Within r2SCAN meta-GGA, NiRuS4 (P21/c) is found to have a θCW of -273 K.

Within r2SCAN+rVV10, C9H11ClCu2O10 (Cmcm) is found to have a θCW of -10 K.

HfV6Ga6 (Immm) was studied in r2SCAN meta-GGA, where its θCW equals -223 K.

TaRu3Ca2Ba6O18 (P3m1) was studied in r2SCAN meta-GGA, where its θCW equals -283 K.

Within r2SCAN meta-GGA, MnTeS (F-43m) is found to have a θCW of -405 K.